First-principles data

We ran r2SCAN meta-GGA on a random alloy of Y1.5Sc4.5WO12 (space group R-3) and found that its mean nearest neighbour distances (Y–O) is 2.26 Å and its mean nearest neighbour distances (Sc–O) is 2.14 Å.
When a random solid solution of Pb0.933Ag0.067Te (space group Fm-3m) is calculated with r2SCAN+rVV10, the mean nearest neighbour distances (Pb–Te) is 3.23 Å and the mean nearest neighbour distances (Ag–Te) is 3.08 Å.
We ran r2SCAN+rVV10 on a random solid solution of GaSb0.378As0.622 (space group F-43m) and found that its mean nearest neighbour distances (Ga–Sb) is 2.61 Å and its mean nearest neighbour distances (Ga–As) is 2.47 Å.
We ran r2SCAN meta-GGA on a random solid solution of LaCu0.75Al0.25O3 (space group R-3c) and found that its mean nearest neighbour distances (Cu–O) is 1.95 Å and its mean nearest neighbour distances (Al–O) is 1.91 Å.
We ran r2SCAN+rVV10 on a random solid solution of SnSe0.625Te0.375 (space group Pnma) and found that its mean nearest neighbour distances (Sn–Se) is 2.77 Å and its mean nearest neighbour distances (Sn–Te) is 2.96 Å.
We ran r2SCAN meta-GGA on a random alloy of Ga0.5Al1.5O3 (space group R-3c) and found that its mean nearest neighbour distances (Ga–O) is 1.98 Å and its mean nearest neighbour distances (Al–O) is 1.92 Å.
We ran r2SCAN+U on a random alloy of Zn0.625Mg0.375V2O4 (space group I41/a) and found that its mean nearest neighbour distances (Zn–O) is 1.97 Å and its mean nearest neighbour distances (Mg–O) is 1.97 Å.
We ran r2SCAN meta-GGA on a random solid solution of CuGaSSe (space group I-42d) and found that its mean nearest neighbour distances (Cu–S) is 2.29 Å, its mean nearest neighbour distances (Cu–Se) is 2.42 Å, its mean nearest neighbour distances (Ga–S) is 2.31 Å and its mean nearest neighbour distances (Ga–Se) is 2.41 Å.
When a random solid solution of LaTi0.125Ga0.875O3 (space group Pnma) is calculated with r2SCAN+U, the mean nearest neighbour distances (Ti–O) is 2.03 Å and the mean nearest neighbour distances (Ga–O) is 1.98 Å.
We ran r2SCAN+rVV10 on a random solid solution of Mo0.923Si0.077S2 (space group R3m) and found that its mean nearest neighbour distances (Mo–S) is 2.41 Å and its mean nearest neighbour distances (Si–S) is 2.43 Å.
When a random solid solution of Nb0.75V0.25Al3 (space group I4/mmm) is calculated with r2SCAN meta-GGA, the mean nearest neighbour distances (Nb–Al) is 2.81 Å and the mean nearest neighbour distances (V–Al) is 2.78 Å.
When a random solid solution of BeTe0.923S0.077 (space group F-43m) is calculated with r2SCAN meta-GGA, the mean nearest neighbour distances (Be–Te) is 2.45 Å and the mean nearest neighbour distances (Be–S) is 2.20 Å.
When a random alloy of MgSiP1.267As0.733 (space group I-42d) is calculated with r2SCAN meta-GGA, the mean nearest neighbour distances (Mg–P) is 2.55 Å, the mean nearest neighbour distances (Mg–As) is 2.60 Å, the mean nearest neighbour distances (Si–P) is 2.26 Å and the mean nearest neighbour distances (Si–As) is 2.35 Å.
When a random solid solution of Fe0.75Al0.25BO3 (space group R-3c) is calculated with r2SCAN+U, the mean nearest neighbour distances (Fe–O) is 2.03 Å and the mean nearest neighbour distances (Al–O) is 1.94 Å.
When a random solid solution of Bi2Ge0.25Mn0.75Te4 (space group R-3m) is calculated with r2SCAN+rVV10, the mean nearest neighbour distances (Ge–Te) is 2.98 Å and the mean nearest neighbour distances (Mn–Te) is 2.93 Å.
We ran r2SCAN meta-GGA on a random solid solution of Cu0.254Al0.746 (space group Fm-3m) and found that its mean nearest neighbour distances (Cu–Cu) is 2.76 Å, its mean nearest neighbour distances (Cu–Al) is 2.70 Å and its mean nearest neighbour distances (Al–Al) is 2.78 Å.
When a random alloy of Bi0.467As1.533Te3 (space group R-3m) is calculated with r2SCAN+rVV10, the mean nearest neighbour distances (Bi–Te) is 3.13 Å and the mean nearest neighbour distances (As–Te) is 2.96 Å.
We ran r2SCAN+rVV10 on a random solid solution of MoSe0.233Te1.767 (space group P63/mmc) and found that its mean nearest neighbour distances (Mo–Se) is 2.54 Å and its mean nearest neighbour distances (Mo–Te) is 2.72 Å.
When a random alloy of B0.923Al0.077As (space group F-43m) is calculated with r2SCAN meta-GGA, the mean nearest neighbour distances (B–As) is 2.09 Å and the mean nearest neighbour distances (Al–As) is 2.33 Å.
We ran r2SCAN+rVV10 on a random solid solution of GaSb0.756As0.244 (space group F-43m) and found that its mean nearest neighbour distances (Ga–Sb) is 2.63 Å and its mean nearest neighbour distances (Ga–As) is 2.49 Å.
When a random solid solution of RhIn0.5Mn0.5 (space group Pm-3m) is calculated with r2SCAN meta-GGA, the mean nearest neighbour distances (Rh–In) is 2.73 Å and the mean nearest neighbour distances (Rh–Mn) is 2.69 Å.
When a random solid solution of Mo0.974Si0.026S2 (space group R3m) is calculated with r2SCAN+rVV10 (remark: The semilocal gap was 0.09 eV narrower at other k-points than at the end members' valleys, so the gap is too wide by about that), the mean nearest neighbour distances (Mo–S) is 2.40 Å and the mean nearest neighbour distances (Si–S) is 2.33 Å.
We ran r2SCAN+rVV10 on a random solid solution of CuAlTe0.208Se1.792 (space group I-42d) and found that its mean nearest neighbour distances (Cu–Te) is 2.54 Å, its mean nearest neighbour distances (Cu–Se) is 2.41 Å, its mean nearest neighbour distances (Al–Te) is 2.58 Å and its mean nearest neighbour distances (Al–Se) is 2.40 Å.
When a random solid solution of NiZnP2O7 (space group C2/m) is calculated with r2SCAN+U, the mean nearest neighbour distances (Ni–O) is 2.04 Å and the mean nearest neighbour distances (Zn–O) is 2.03 Å.